At the DFT (r2SCAN) level, a (112)-oriented tetragonal AlCuLiPt4Zn surface (P4/mmm) (remark: on (112), O next to Al and Cu, H to Cu and Pt) shows an EFS(H2O dissociation, adjacent fragments, r²SCAN) of -0.62 eV.